r2SCAN+SOC run on CaCuAsO4 in Imma, electrons finished: Seebeck coefficient (1e+18 cm⁻³ doping, 300 K) = -465 μV/K, Seebeck coefficient (1e+19 cm⁻³ doping, 300 K) = -271 μV/K, Seebeck coefficient (1e+20 cm⁻³ doping, 300 K) = -102 μV/K, Seebeck coefficient (1e+21 cm⁻³ doping, 300 K) = -24 μV/K